Computed values

At the PBE level, δ-hafnium nitride shows a volume of the conventional unit cell (8 atoms) of 93.72 Å³. According to r2SCAN+rVV10, Ba2Ag2S3 in C2/m has a conventional cell volume (14 atoms) of 351.0 Å³. At the r2SCAN+rVV10 level, PdNiSb in F4̄3m shows a unit-cell volume of 202.4 Å³ and a number of formula units Z of 4. According to r²SCAN, Pd₂Au₆Ga in P1̄ has a unit cell volume of 150.8 Å³, a number of formula units Z of 1 and a volume per atom of 16.76 Å³. According to r2SCAN+rVV10, Al(SCN)₃ in P3̄1m has a unit cell volume (20 atoms) of 313.0 Å³ and a volume per atom of 15.65 Å³. At the r2SCANh level, Na₂PtS₂ in Cmc2₁ shows a conventional cell volume of 398.6 Å³, a number of formula units Z of 4 and a volume per atom of 19.93 Å³. At the r2SCAN+rVV10 level, Na3ScPu2Te6 in C2/m shows a volume of the conventional unit cell of 746.9 Å³ and a number of formula units Z of 2. At the rev-vdW-DF2 level, TlAl₂CP in P4mm shows a cell volume V of 99.45 Å³, a number of formula units Z of 1 and a volume per atom of 19.89 Å³. At the HSEsol level, PdPtF₈ in Imm2 shows a cell volume (20 atoms) of 253.0 Å³. According to PET-OMat-S (machine-learned potential), CoPt₄Ni₂Cu in P4mm has a volume of the unit cell of 107.9 Å³ and a number of formula units Z of 1. At the HSE06 level, Ca₂Ag₂SeTeF₂ in P4mm shows a conventional cell volume of 158.3 Å³ and a number of formula units Z of 1. According to r2SCAN+rVV10, KNaAuP in P2₁/m has a cell volume V of 193.7 Å³ and a number of formula units Z of 2. At the r2SCAN+rVV10 level, Y₄ZrAl₅ in P4/mmm shows a conventional cell volume (Z = 1) of 223.9 Å³ and a volume per atom of 22.39 Å³. At the PET-OMat-S (machine-learned potential) level, YIr2Zn in R3m shows a volume of the conventional unit cell (hexagonal axes) of 230.1 Å³ and a number of formula units Z of 3. According to EAM (force field), AuAg₃ in P6₃/mmc has a unit cell volume of 135.5 Å³ and a number of atoms in the cell of 8. At the r²SCAN level, BaRh₂Zn₅ in Immm shows a unit cell volume (Z = 2) of 320.6 Å³ and a volume per atom of 20.04 Å³. At the r2SCAN+rVV10 level, Li₂Si₄O₉ (lithium tetrasilicate) in P2 shows a cell volume V of 425.1 Å³ and a number of formula units Z of 2. At the CHGNet 0.3.0 (machine-learned potential) level, lithium niobite (LiNbO₂) shows a conventional cell volume (8 atoms) of 79.70 Å³. According to PBEsol, LiYTe₂ in R3̄m has a cell volume V (hexagonal axes) of 329.1 Å³ and a number of formula units Z of 3. According to r²SCAN, SrCu₅Al₇ in Imm2 has a unit cell volume (26 atoms) of 393.9 Å³ and a volume per atom of 15.15 Å³. According to PBE, PbHgSSe in R3m has a conventional cell volume (hexagonal axes, 12 atoms) of 397.9 Å³. According to r²SCAN, dwornikite (NiSO₄·H₂O) has a cell volume of 340.9 Å³ and a number of formula units Z of 4. At the r2SCAN+D4 level, Li₃H(OH)₂ in P2₁/m shows a unit cell volume of 153.1 Å³ and a number of formula units Z of 2. At the r²SCAN level, Co2CuGe3 in P21/c shows a volume of the conventional unit cell of 995.0 Å³, a number of atoms in the cell of 72 and a volume per atom of 13.82 Å³.